Simulation summary

1. VAsO4 (P21/c): r2SCAN volume 11.6 A^3/atom
2. YScO2 (R-3m): r2SCAN formation energy per atom -3.04 eV atom⁻¹
3. CsAg2Br2F (P21/m): HSE06 calculated E_g 2.73 eV
4. NbNiAuAl (P4mm): r2SCAN imaginary part of the interband dielectric function at 0.5 eV 56, imaginary part of the interband dielectric function at 0.75 eV 34, imaginary part of the interband dielectric function at 1 eV 19, imaginary part of the interband dielectric function at 1.25 eV 12, imaginary part of the interband dielectric function at 1.5 eV 11, imaginary part of the interband dielectric function at 2 eV 18